DFT results

DFT (r2SCAN) predicts that the (331) face of antifluorite Li$_2$Se (Li termination above Se, from the bulk band edges) has a conduction band minimum below the vacuum level of 1.82 eV.

DFT (r2SCAN) gives monoclinic Na$_2$SnS$_2$F$_2$ (space group C2/m) a hull distance of 23 meV atom⁻¹, an energy of cohesion of 3.74 eV per atom, a density ρ of 3.45 g/cm³ and a formation energy per atom including spin-orbit coupling of -1.871 eV per atom.

DFT (r2SCAN) gives tetragonal Cr$_2$Al (space group I4/mmm) a bulk modulus of 119 GPa.

hybrid DFT (HSE06) predicts that Hf substituting for Y in Y2PdGa7 (space group C222) (1 in 6) has a density of states within about 0.4 eV of the Fermi energy of 0.265 states/eV per atom.